{"compound": "Ga2HfRu", "space_group": "Cmcm, no. 63", "method": "PBEsol+DMFT", "Sommerfeld coefficient [mJ/(mol K²)]": 7.052}